| compound | symmetry | method | remark | average linear thermal expansion coefficient at 300 K [ppm/°C] | mode-averaged Grüneisen parameter at T = 300 K |
|---|---|---|---|---|---|
| Cu2As | Fm-3m | r2SCAN | doubtful: two programs disagree under PBEsol | 16.38 | 2.065 |